{"compound": "chalcopyrite CuBS2", "system": "carriers: holes", "method": "full matrix elements in PBEsol, on HSE06's bands", "hole mobility from full matrix elements [cm²/(V s)]": 330}